Computed values

With DFT (r2SCAN), we obtain for Ta4Nb3V in P4/mmm, tetragonal a rigidity modulus of 59 GPa and a Young's modulus of elasticity of 160 GPa. Calculations on Ba8Sb4OF2 in I4/mmm, tetragonal with r²SCAN+rVV10 yield a rigidity modulus of 22.5 GPa, a Young's modulus of elasticity of 56.9 GPa, a Poisson coefficient of 0.26, a density ρ of 5.34 g cm⁻³, a B of 40.1 GPa and a universal elastic anisotropy index of 0.29. With r²SCAN+rVV10, we obtain for BaAsSe2F in P-1, triclinic a rigidity modulus of 13.8 GPa, a Young's modulus of elasticity of 34.9 GPa, a Poisson coefficient of 0.26, a density ρ of 4.98 g cm⁻³, a B of 22.5 GPa and a universal elastic anisotropy index of 1.3. Calculations on Zr2SiAsS2 in P-4m2, tetragonal with DFT (r2SCAN) yield a rigidity modulus of 60.3 GPa, a Young's modulus of elasticity of 156 GPa, a Poisson coefficient of 0.29, a density ρ of 5.49 g cm⁻³, a B of 126 GPa and a universal elastic anisotropy index of 0.35. With DFT (r2SCAN), we obtain for BaAu12 in I4/mmm, tetragonal a rigidity modulus of 17.3 GPa, a Young's modulus of elasticity of 49.4 GPa, a Poisson coefficient of 0.43, a density ρ of 16.2 g cm⁻³, a B of 117 GPa and a universal elastic anisotropy index of 2.1. With DFT (r2SCAN), we obtain for Nb4Mo2C5 in C2/m, monoclinic a rigidity modulus of 154 GPa and a Young's modulus of elasticity of 383 GPa. With DFT (r2SCAN), we obtain for Rh4Zn2SnSi in P4/mmm, tetragonal a rigidity modulus of 81.1 GPa, a Young's modulus of elasticity of 215 GPa, a Poisson coefficient of 0.33, a density ρ of 10.3 g cm⁻³, a B of 207 GPa and a universal elastic anisotropy index of 0.57. With DFT (r2SCAN), we obtain for SrGa2O4 in P2_1, monoclinic a rigidity modulus of 38.8 GPa, a Young's modulus of elasticity of 99.0 GPa, a Poisson coefficient of 0.27, a density ρ of 4.78 g cm⁻³, a B of 71.0 GPa and a universal elastic anisotropy index of 0.30. With r²SCAN+rVV10, we obtain for InRh12Sb10Se13 in P1 a rigidity modulus of 70 GPa and a Young's modulus of elasticity of 178 GPa. Calculations on Pd3Pt3Sn2 in Pmmm with DFT (r2SCAN) yield a rigidity modulus of 68.4 GPa, a Young's modulus of elasticity of 184 GPa, a Poisson coefficient of 0.34, a density ρ of 14.7 g cm⁻³, a B of 193 GPa and a universal elastic anisotropy index of 0.25. Calculations on RbTlCdS3 in Cc, monoclinic with r²SCAN+rVV10 yield a rigidity modulus of 11 GPa and a Young's modulus of elasticity of 31 GPa. Calculations on NaTa4Ni20Cu4Te4 in I4/mmm with r²SCAN+rVV10 yield a rigidity modulus of 29 GPa and a Young's modulus of elasticity of 78 GPa. With DFT (r2SCAN), we obtain for B8O in Cm a rigidity modulus of 200 GPa, a Young's modulus of elasticity of 458 GPa, a Poisson coefficient of 0.15, a density ρ of 2.57 g cm⁻³, a B of 216 GPa and a universal elastic anisotropy index of 0.12. With DFT (r2SCAN), we obtain for Pd2BiTe in P-6m2 a rigidity modulus of 26.9 GPa, a Young's modulus of elasticity of 74.1 GPa, a Poisson coefficient of 0.38, a density ρ of 10.3 g cm⁻³, a B of 102 GPa and a universal elastic anisotropy index of 0.37. With DFT (r2SCAN), we obtain for La2MgInN in P4/mmm, tetragonal a rigidity modulus of 44.9 GPa, a Young's modulus of elasticity of 111 GPa, a Poisson coefficient of 0.24, a density ρ of 5.95 g cm⁻³, a B of 70.2 GPa and a universal elastic anisotropy index of 0.82. With DFT (r2SCAN), we obtain for SrAg2Au in Cmcm, orthorhombic a rigidity modulus of 21.9 GPa, a Young's modulus of elasticity of 58.8 GPa, a Poisson coefficient of 0.35, a density ρ of 9.02 g cm⁻³, a B of 63.5 GPa and a universal elastic anisotropy index of 0.57. With DFT (r2SCAN), we obtain for Mo3Rh5 in Amm2, orthorhombic a rigidity modulus of 149 GPa, a Young's modulus of elasticity of 381 GPa, a Poisson coefficient of 0.28, a density ρ of 11.7 g cm⁻³, a B of 290 GPa and a universal elastic anisotropy index of 0.07. With DFT (r2SCAN), we obtain for CuV2Te4 in Pm, monoclinic a rigidity modulus of 23 GPa and a Young's modulus of elasticity of 61 GPa. Calculations on Ge7F16 in Cc with r²SCAN+rVV10 yield a rigidity modulus of 13.7 GPa, a Young's modulus of elasticity of 34.6 GPa, a Poisson coefficient of 0.26, a density ρ of 4.09 g cm⁻³, a B of 24.0 GPa and a universal elastic anisotropy index of 0.40. Calculations on Hf2Ni2Zn in P4/mbm, tetragonal with DFT (r2SCAN) yield a rigidity modulus of 53.4 GPa, a Young's modulus of elasticity of 143 GPa, a Poisson coefficient of 0.34, a density ρ of 11.5 g cm⁻³, a B of 151 GPa and a universal elastic anisotropy index of 0.28. Calculations on SrCa3Mn2O8 in P4mm with r²SCAN+U yield a rigidity modulus of 94.1 GPa, a Young's modulus of elasticity of 234 GPa, a Poisson coefficient of 0.24, a density ρ of 4.47 g cm⁻³, a B of 152 GPa and a universal elastic anisotropy index of 0.06. With DFT (r2SCAN), we obtain for BaCu2Au3 in P6/mmm, hexagonal a rigidity modulus of 20.5 GPa, a Young's modulus of elasticity of 57.1 GPa, a Poisson coefficient of 0.39, a density ρ of 11.8 g cm⁻³, a B of 86.7 GPa and a universal elastic anisotropy index of 1.6. Calculations on NbVO4 in P2_1/c, monoclinic with r²SCAN+U yield a rigidity modulus of 102 GPa and a Young's modulus of elasticity of 264 GPa. With DFT (r2SCAN), we obtain for aragonite CaCO3 in Pnma, orthorhombic a rigidity modulus of 39 GPa and a Young's modulus of elasticity of 99 GPa. When it is measured, the shear modulus is 39 GPa (aragonite) and the Young's modulus is 92.6 GPa (aragonite).